DFT results

[r2SCAN] Bi5LaO9 [Cm]: D_calc = 8.62 g cm⁻³
[r2SCAN] Ta7C [C2/m]: D_calc = 16.08 g cm⁻³, energy above the convex hull of competing phases = 50 meV per atom, E_coh per atom = 8.13 eV/atom, electronic DOS g(EF) = 0.89 per eV per atom
[r2SCAN+rVV10] AlBS4Zn [I-4]: D_calc = 2.97 g cm⁻³, energy above the convex hull of competing phases = 23 meV per atom, E_coh per atom = 4.33 eV/atom
[r2SCAN] BaCu2Pb2Y [P-3m1]: D_calc = 8.039 g cm⁻³, mean distance to the closest neighbouring atom = 2.931 Å, lattice parameter a = 4.683 Å, lattice parameter c = 8.348 Å, average Pb-site bond length (3 nearest neighbors) = 2.737 Å
[r2SCAN+rVV10] amorphous Al36B25Si22Ge17 oxide (remark: a learned potential made the glass): material density = 2.702 g cm⁻³, tensile modulus = 60.483 GPa, ⟨CN_cation⟩ = 3.889, mean nearest-neighbour bond distance = 1.664 Å, formation energy per atom (E_form) = -2.668 eV/atom
[r2SCAN+rVV10] melt-quenched amorphous Se0.29Te0.27S0.26Ge0.18 (remark: a learned potential made the glass): material density = 4.20 g cm⁻³
[r2SCAN] Au3CaCuLu3Si4 [P63/mmc]: D_calc = 9.43 g cm⁻³, energy above the convex hull of competing phases = 25 meV per atom, E_coh per atom = 4.74 eV/atom, electronic DOS g(EF) = 0.21 per eV per atom
[r2SCAN+U] CuMgNi2O4 [C2/m]: D_calc = 5.97 g cm⁻³, energy above the convex hull of competing phases = 36 meV per atom
[r2SCAN+rVV10] melt-quenched amorphous La0.82Zr0.18O1.59 (remark: a learned potential made the glass): material density = 6.16 g cm⁻³
[r2SCAN] B2CoFe3 [Fmm2]: D_calc = 7.638 g cm⁻³, mean distance to the closest neighbouring atom = 2.140 Å, lattice parameter a = 4.193 Å, length of lattice vector b = 7.172 Å, lattice parameter c = 7.174 Å, mean separation ⟨d⟩ between iron and its 15 closest neighbors = 2.489 Å
[r2SCAN] Al2Ga3Zn [P-1]: D_calc = 5.41 g cm⁻³
[r2SCAN+rVV10] melt-quenched amorphous indium gallium oxide (Ga/(In+Ga) = 0.29) (remark: a learned potential made the glass): material density = 6.40 g cm⁻³
[r2SCAN] AgAl2CuTe4 [Ama2]: D_calc = 5.218 g cm⁻³, mean distance to the closest neighbouring atom = 2.600 Å, lattice parameter a = 8.717 Å, length of lattice vector b = 8.715 Å, lattice parameter c = 12.33 Å
[r2SCAN+D4] B2CTi3 [Cmcm]: D_calc = 4.92 g cm⁻³, electronic DOS g(EF) = 0.419 per eV per atom
[r2SCAN] Ga2Pd2Sm [I4/mmm]: D_calc = 8.97 g cm⁻³, energy above the convex hull of competing phases = 26 meV per atom, electronic DOS g(EF) = 0.67 per eV per atom
[r2SCAN] Sr2SeS [R-3m]: D_calc = 4.07 g cm⁻³, energy above the convex hull of competing phases = 6 meV per atom, E_coh per atom = 4.68 eV/atom
[r2SCAN] GeNO2Sc [Imma]: D_calc = 5.405 g cm⁻³, mean distance to the closest neighbouring atom = 1.955 Å, lattice parameter a = 5.203 Å, length of lattice vector b = 7.365 Å, lattice parameter c = 5.246 Å, average Sc-site bond length (11 nearest neighbors) = 2.591 Å
[r2SCAN+U] O5V4 [I4/m]: D_calc = 5.17 g cm⁻³, energy above the convex hull of competing phases = 9 meV per atom
[r2SCAN] LiVN [F-43m]: D_calc = 4.25 g cm⁻³, energy above the convex hull of competing phases = 432 meV per atom, E_coh per atom = 4.24 eV/atom, electronic DOS g(EF) = 0.26 per eV per atom
[r2SCAN] TaBO4 [I41/amd]: D_calc = 8.00 g cm⁻³, energy above the convex hull of competing phases = -64 meV per atom, E_coh per atom = 7.14 eV/atom [expt.: density = 7.86 g/cm³ (behierite)]
[r2SCAN] Bi2Ga4O9 [Pbam]: D_calc = 7.14 g cm⁻³, energy above the convex hull of competing phases = -21 meV per atom, E_coh per atom = 4.61 eV/atom
[r2SCAN] amorphous Mo72Ni28 (remark: a learned potential made the glass): material density = 9.84 g cm⁻³
[r2SCAN] Ga4TbTi2 [I4/mmm]: D_calc = 7.15 g cm⁻³, energy above the convex hull of competing phases = 26 meV per atom, electronic DOS g(EF) = 0.51 per eV per atom
[r2SCAN+rVV10] MnS8Ta4 [P63/mmc]: D_calc = 7.24 g cm⁻³, energy above the convex hull of competing phases = -12 meV per atom, E_coh per atom = 6.01 eV/atom, electronic DOS g(EF) = 0.35 per eV per atom